With r²SCAN+D3(BJ), we obtain for Mo2 S8 V1 W1 (P$\bar{6}$m2, No. 187) a ρ of 5.314 g/cm^3, a mean nearest-neighbour distance of 2.389 Å, an a-axis length of 3.169 Å, a lattice parameter c of 24.55 Å and an average nearest-neighbor distance at the 6-coordinate V site of 2.352 Å.
With PBEsol, we obtain for Co2 Cu2 Ni3 (R3m, No. 160) a ρ of 9.394 g/cm^3, a mean nearest-neighbour distance of 2.447 Å, an a-axis length of 2.461 Å, a lattice parameter c of 42.57 Å and an average nearest-neighbor distance at the 12-coordinate Cu site of 2.489 Å.
Calculations on O4 Rh2 Sr1 (I4$_1$, No. 80) with r2SCAN yield a ρ of 6.47 g/cm^3.
With r2SCAN, we obtain for BaCaCu (Cmcm) a ρ of 3.63 g/cm^3.
With r2SCAN, we obtain for In1 Ir1 O4 (I4$_1$md, No. 109) a ρ of 8.764 g/cm^3, a mean nearest-neighbour distance of 1.956 Å, an a-axis length of 6.566 Å, a lattice parameter c of 6.522 Å and an average nearest-neighbor distance at the 6-coordinate In site of 2.127 Å.
With r2SCAN, we obtain for Ba2 F1 O4 Rb1 Si1 (I4/mcm, No. 140) a ρ of 5.13 g/cm^3 and a cohesive energy of the solid of 5.54 eV per atom.
Calculations on Mg1 Na2 O12 Si4 Sn1 (P2/c, No. 13) with r2SCAN yield a ρ of 3.70 g/cm^3, an energy relative to competing phases of -25 meV/atom and a cohesive energy of the solid of 5.75 eV per atom.
Calculations on Ge1 O8 Pb1 S2 (R$\bar{3}$m, No. 166) with HSE06 yield a ρ of 5.173 g/cm^3, a mean nearest-neighbour distance of 1.644 Å, an a-axis length of 5.370 Å, a lattice parameter c of 18.20 Å and an average nearest-neighbor distance at the 14-coordinate Pb site of 2.985 Å.
Calculations on Al22 Ca3 N24 (P$\bar{3}$m1, No. 164) with r2SCAN yield a ρ of 3.20 g/cm^3, an energy relative to competing phases of 130 meV/atom and a cohesive energy of the solid of 5.53 eV per atom.
Measurements on NiP3 (Im-3) find a density of 4.19 g/cm³ (CoAs3 type, 291 K). With r2SCAN, we obtain for skutterudite-type NiP$_3$ a ρ of 4.25 g/cm^3, an energy relative to competing phases of -6 meV/atom, a cohesive energy of the solid of 4.04 eV per atom and a total DOS at the Fermi energy of 0.48 per eV per atom.
With r2SCAN, we obtain for B8 Cr3 Mn3 (Pmm2, No. 25) a ρ of 5.99 g/cm^3.
Calculations on Ag4 Al4 O3 S5 (P1, No. 1) with HSE06 yield a ρ of 4.220 g/cm^3, a mean nearest-neighbour distance of 2.099 Å, an a-axis length of 5.770 Å, a unit-cell parameter b of 6.605 Å, a lattice parameter c of 7.724 Å and an average distance between O and its 2 nearest neighbours of 1.745 Å.
Calculations on CuZn2AlS4 (I-42m) with r2SCAN yield a ρ of 3.83 g/cm^3, an energy relative to competing phases of 1 meV/atom and a cohesive energy of the solid of 3.75 eV per atom.
Calculations on Cu3 Li1 Se4 Si1 (Pnma, No. 62) with r2SCAN yield a ρ of 5.21 g/cm^3, an energy relative to competing phases of 46 meV/atom and a cohesive energy of the solid of 3.60 eV per atom.
Calculations on TmBiTe3 (R3m) with r²SCAN+U+rVV10 yield a ρ of 7.46 g/cm^3 and an energy relative to competing phases of 23 meV/atom.
With r2SCAN, we obtain for Ta2MoN5 (P21/c) (no spin) a ρ of 8.68 g/cm^3, a cohesive energy of the solid of 6.61 eV per atom and a total DOS at the Fermi energy of 0.039 per eV per atom.
Calculations on ordered As$_2$Te$_{1.5}$Se$_{1.5}$ (R3m, No. 160) with r²SCAN+D4 yield a ρ of 5.91 g/cm^3 and an energy relative to competing phases of 19 meV/atom.
Calculations on ScTiCN (P4/mmm) with r2SCAN yield a ρ of 4.59 g/cm^3, an energy relative to competing phases of 103 meV/atom, a cohesive energy of the solid of 6.76 eV per atom and a total DOS at the Fermi energy of 0.07 per eV per atom.
Calculations on Ge1 Pt1 Sn1 (F$\bar{4}$3m, No. 216) with r2SCAN yield a ρ of 10.43 g/cm^3, an energy relative to competing phases of 81 meV/atom, a cohesive energy of the solid of 4.60 eV per atom and a total DOS at the Fermi energy of 0.33 per eV per atom.
In experiments on As1 Ga1 (F-43m), the density is 5307 kg/m³ (cubic, single crystal) and the cohesive energy is 3.35 eV per atom (Born-Haber cycle). With r2SCAN, we obtain for As1 Ga1 a ρ of 5.27 g/cm^3, an energy relative to competing phases of -451 meV/atom and a cohesive energy of the solid of 3.30 eV per atom.
Calculations on Ag1 Ir2 Ru4 (Imm2, No. 44) with PBEsol yield a ρ of 15.22 g/cm^3, a mean nearest-neighbour distance of 2.642 Å, an a-axis length of 2.696 Å, a unit-cell parameter b of 3.792 Å, a lattice parameter c of 19.14 Å and an average nearest-neighbor distance at the 12-coordinate Ir site of 2.705 Å.
With r²SCAN+rVV10, we obtain for melt-quenched amorphous In$_{0.89}$W$_{0.11}$O$_{1.67}$ (remark: a learned potential made the glass) a mass density of 6.99 g/cm^3.
With r²SCAN+rVV10, we obtain for melt-quenched amorphous Ge$_{20}$Sb$_{46}$Se$_{34}$ (remark: a learned potential made the glass) a mass density of 5.473 g/cm^3, a tensile modulus of 30.185 GPa, an average CN of 2.943, an average distance between bonded atoms of 2.671 Å and a formation energy relative to the pure elements of -0.031 eV per atom.
Calculations on Al1 Co2 (P4/mmm, No. 123) with r2SCAN yield a ρ of 7.06 g/cm^3, an energy relative to competing phases of 40 meV/atom, a cohesive energy of the solid of 4.67 eV per atom and a total DOS at the Fermi energy of 0.54 per eV per atom.